{"formula": "Ca2MnAs2", "sg": "Cmc21", "xc": "r2SCAN + SOC", "magnetic anisotropy constant [MJ/m³]": 0.065, "magnetic anisotropy energy [meV per magnetic atom]": 0.050}
{"formula": "CoReN2", "sg": "Pmm2", "xc": "DFT (r2SCAN)", "volume [Å³/atom]": 10.7}
{"formula": "Ca2CeThN4", "sg": "P2/m", "xc": "DFT (r2SCAN)", "electron density of states mass [m_e]": 6.7, "effective density of conduction states at 300 K [per cm³]": 4.4e+20, "distance to the next conduction band [eV]": 0.19, "hole mass [m_e]": 1.5, "hole density of states mass [m_e]": 1.6, "effective density of valence states at 300 K [per cm³]": 5.2e+19}
{"formula": "BaCu2(TeO3)2Cl2", "sg": "P21", "xc": "r2SCAN+U", "energy above hull [meV/atom]": 0.0, "density [g/cm³]": 4.97, "formation energy with spin-orbit coupling [eV/atom]": -1.477}
{"formula": "SrTaCu2As3", "sg": "P1", "xc": "DFT (r2SCAN)", "net magnetic moment [μB/atom]": 0.00}
{"formula": "Ni2NbBO6", "sg": "Pnma", "case": "at 600 K", "xc": "r2SCAN+U", "median free path (heat carriers) [nm]": 31, "median speed (heat carriers) [km/s]": 3.7, "median lifetime (heat carriers) [ps]": 6.4}
{"formula": "Ca2Ni7P4", "sg": "Pmn21", "xc": "DFT (r2SCAN)", "elastic constant (C11) [GPa]": 232, "elastic constant (C12) [GPa]": 100, "elastic constant (C13) [GPa]": 93.6, "elastic constant (C22) [GPa]": 241, "elastic constant (C23) [GPa]": 80.9, "elastic constant (C33) [GPa]": 234}
{"formula": "C2H14CuF8N2O4V2", "sg": "P-1", "xc": "r2SCAN+U+rVV10", "mean phonon frequency (N) [cm-1]": 737, "mean phonon frequency (H) [cm-1]": 1744, "mean phonon frequency (Cu) [cm-1]": 205, "mean phonon frequency (V) [cm-1]": 354, "mean phonon frequency (C) [cm-1]": 820, "mean phonon frequency (O) [cm-1]": 435}